## C15H16ClCuN3O2 in P-1
r2SCAN+rVV10 results
unit cell volume: 715.9 Å³
number of formula units Z: 2

## Ir3MnDy2 in P63/mmc
r2SCAN results
cell volume V (12 atoms): 211.9 Å³

## germanium(IV) sulfide (GeS2) in P42/mnm
LDA results
unit cell volume (6 atoms): 113.7 Å³
volume per atom: 18.96 Å³

## Cd5SSeTe3 in R3m
PET-MAD-S 1.6 (machine-learned potential) results
volume of the conventional unit cell (hexagonal axes): 955.0 Å³
number of atoms in the cell: 30
volume per atom: 31.83 Å³

## NbHfS4 in P-3m1
rVV10 results
volume of the conventional unit cell: 255.8 Å³
number of atoms in the cell: 12

## Bi2ScTh2Se in P-3m1
r2SCAN+rVV10 results
unit-cell volume (Z = 1): 172.8 Å³
volume per atom: 28.80 Å³

## VOF2 in C2/c
PET-OMat-S (machine-learned potential) results
unit-cell volume: 211.3 Å³
number of atoms in the cell: 16
volume per atom: 13.20 Å³

## ScLa3O in Pm-3m
HSE06 results
unit cell volume (Z = 1): 134.9 Å³

## AlLi2BS4 in I-4
r2SCAN results
unit-cell volume: 277.8 Å³
number of atoms in the cell: 16

## Ge2Si in Imm2
r2SCAN results
volume of the unit cell (12 atoms): 263.1 Å³

## La8C11N22I2 in Imm2
r2SCAN+rVV10 results
unit cell volume: 1348 Å³
number of atoms in the cell: 86

## YCoC2 in Amm2
LDA results
cell volume: 91.02 Å³
number of formula units Z: 2

## Cu3Se2S in Cmcm
r2SCAN results
cell volume (Z = 4): 444.2 Å³

## AgBa2LiH6 in P4/mmm
HSE06 results
unit-cell volume: 134.3 Å³
number of formula units Z: 1
volume per atom: 13.43 Å³

## L12 Zn3Nb in Pm-3m
LAK results
cell volume (4 atoms): 63.03 Å³

## Hf2BaN3 in P63/mmc
r2SCAN results
unit-cell volume (24 atoms): 338.6 Å³

## InFeZnO4 in R3m
r2SCAN+U results
conventional cell volume (hexagonal axes): 249.3 Å³
number of atoms in the cell: 21

## Pb2SrTe3 in P-3m1
r2SCAN results
unit cell volume: 216.2 Å³
number of formula units Z: 1

## Mo2Nb6Ta in C2/m
r2SCAN results
unit-cell volume: 313.5 Å³
number of atoms in the cell: 18

## Zn2Pb4S3Se3 in C2/m
HSE06 results
volume of the conventional unit cell: 639.9 Å³
number of atoms in the cell: 24

## Ga3Al2O10As in R-3
r2SCAN results
cell volume (hexagonal axes, Z = 6): 964.8 Å³

## ZnNa4P2 in R-3m
PBEsol results
unit cell volume (hexagonal axes, 21 atoms): 516.9 Å³
volume per atom: 24.62 Å³

## Mo2GdKO6 in P4/mmm
PET-OMat-S (machine-learned potential) results
volume of the unit cell: 131.4 Å³
number of atoms in the cell: 10
volume per atom: 13.14 Å³

## titanium orthosilicate (TiSiO4) in I41md
rigid-ion Morse (force field) results
unit cell volume (24 atoms): 226.2 Å³

## Mg3BAsO3 in P63/mmc
r2SCAN results
unit-cell volume (16 atoms): 215.4 Å³

## mercury(II) oxide (HgO) in P63mc
LDA results
remark: doubtful
cell volume V (Z = 2): 64.76 Å³

## Sn2GePb in P3m1
PET-OMAD-S (machine-learned potential) results
volume of the conventional unit cell (4 atoms): 133.0 Å³

## Sr4Te3S in Pm-3m
PET-OMAD-S (machine-learned potential) results
unit-cell volume: 270.8 Å³
number of formula units Z: 1

## Al5GaFe4 in P4/mmm
PBEsol results
volume of the conventional unit cell: 122.4 Å³
number of atoms in the cell: 10
volume per atom: 12.24 Å³

## SnSi4 in I-4m2
r2SCAN results
volume of the conventional unit cell (20 atoms): 454.9 Å³

## Nb4Pt in C2/m
r2SCAN results
volume of the unit cell (Z = 2): 172.0 Å³

## Pd5Pb in C2/m
HISS results
unit cell volume (Z = 2): 192.2 Å³
volume per atom: 16.01 Å³